Calculated properties

V12CuGe3 (Pmmm, #47) by DFT-PBEsol → unit cell volume 206.4 Å³, number of atoms in the cell 16
LaCoNiB2 (I-4m2) by DFT-r2SCAN → conventional cell volume (Z = 2) 131.9 Å³
Li11Ti24N36 (Pmmm) by DFT-r2SCAN → conventional cell volume (Z = 1) 668.1 Å³
TiMoN (P4/nmm, #129) by vdW-DF3-opt2 → unit cell volume 70.43 Å³, number of atoms in the cell 6
ZnNi2SbO6 (R3, #146) by DFT-r2SCAN → unit cell volume (hexagonal axes, Z = 3) 309.0 Å³
TlAgCu2S2 (C2/m, #12) by r2SCAN+rVV10 → unit cell volume 455.0 Å³, number of atoms in the cell 24
Ca3(BO3)P (P6_3/mmc, #194) by r2SCAN+rVV10 → unit cell volume 259.7 Å³, number of formula units Z 2, volume per atom 16.23 Å³
Co3Al2B2 (Cmmm, #65) by DFT-PBEsol → unit-cell volume (14 atoms) 133.7 Å³, volume per atom 9.553 Å³
Li6Sn2SiF18 (P3, #143) by DFT-r2SCAN → unit-cell volume 290.8 Å³, number of formula units Z 1
YCoSn2 (Cmcm, #63) by DFT-r2SCAN → unit cell volume 331.5 Å³, number of formula units Z 4, volume per atom 20.72 Å³
A15 Nb3Si (Pm-3n, #223) by PET-OMat-S (machine-learned potential) → volume of the conventional unit cell (Z = 2) 134.8 Å³, volume per atom 16.85 Å³
KHI2 (R-3m) by DFT-PBEsol → volume of the unit cell (hexagonal axes) 540.4 Å³, number of formula units Z 3